First-principles data

Task: estimate the r2SCAN result for Sr2GaGeN (space group P21/m).
Answer: cell volume per atom 23 Å^3/atom